Calculated properties

formula, space group, theory, N EFG V_zz [10²¹ V/m²], EFG asymmetry parameter η at N, position of the highest-frequency N-14 NQR line [MHz]
C1 N2 Zn1, "C2/c, #15", r2SCAN+D4, -3.64, 0.23, 1.454